[DFT (r2SCAN)] hexagonal Al3Zr10Sb3 (P-62m): total spin moment = 0.00 μB per formula unit
[PBEsol+D3(BJ)-ATM] UPtSn (P-62m) (remark: other calculations of this phase find no net moment): total spin moment = 2.59 μB per formula unit
[optB88-vdW] hexagonal Al3Co2Nb3 (P-62m) (remark: another spin order may be lower): total spin moment = 1.77 μB per formula unit
[DFT (PBEsol)] hexagonal Co3N (tricobalt nitride) (P6_322) (remark: other calculations of this phase find no net moment): total spin moment = 2.45 μB per formula unit
[PBEsol+SOC] tetragonal SnRh2Np2 (P4/mbm) (remark: other calculations of this phase find no net moment): total spin moment = 5.44 μB per formula unit
[DFT (PBEsol)] tetragonal PbRuSrBaO6 (I-4) (remark: another spin order may be lower): total spin moment = 2.37 μB per formula unit
[DFT (PBEsol)] epsilon-Ag3Sn (Pmmn): total spin moment = 0.00 μB per formula unit
[r2SCAN+U+rVV10] monoclinic VI2Br (C2/m): total spin moment = 2.0 μB per formula unit
[DFT (r2SCAN)] orthorhombic WO3 (tungstia) (P2_12_12_1): total spin moment = 0.00 μB per formula unit
[DFT (r2SCAN)] monoclinic Ru2Gd5O12 (C2/m): total spin moment = 0.00 μB per formula unit
[DFT (r2SCAN)] orthorhombic Ga6Fe6Hf (Immm): total spin moment = 13.88 μB per formula unit
[DFT (r2SCAN)] trigonal Rh2YO6 (P-31m) (remark: the magnetic order is undecided): total spin moment = 0.00 μB per formula unit
[DFT (r2SCAN)] cubic Co4Fe3Mn (Im-3m): total spin moment = 18.9 μB per formula unit
[DFT (r2SCAN)] rhombohedral InGdN2 (R-3m) (remark: another spin order may be lower): total spin moment = 7.00 μB per formula unit
[r2SCAN+rVV10] hexagonal CaZnOS (calcium zinc oxysulfide) (P6_3mc): total spin moment = 0.00 μB per formula unit
[DFT (r2SCAN)] monoclinic Co3NaRb2F12 (C2/m) (remark: another spin order may be lower): total spin moment = 4.00 μB per formula unit
[DFT (PBEsol)] tetragonal Mn2OSe (P-4m2): total spin moment = 0.00 μB per formula unit
[DFT (r2SCAN)] orthorhombic SrGe2B2O8 (Pnma): total spin moment = 0.00 μB per formula unit
[r2SCAN+rVV10] CoPtS2Br2 (P-3m1) (remark: the magnetic order is undecided): total spin moment = 3.0 μB per formula unit
[HSE06+D3(BJ)] rhombohedral VP2S6 (R3) (remark: another spin order may be lower): total spin moment = 1.00 μB per formula unit
[DFT (r2SCAN)] cubic AmSr6O8 (Fm-3m): total spin moment = 5.00 μB per formula unit
[DFT (r2SCAN)] tetragonal Ga2CoMgLa (P4/mmm): total spin moment = 0.00 μB per formula unit
[DFT (PBEsol)] FePt2Ni3 (P4/mmm) (remark: another spin order may be lower): total spin moment = 5.18 μB per formula unit
[r2SCAN+rVV10] KLi5Se3 (Amm2): total spin moment = 0.00 μB per formula unit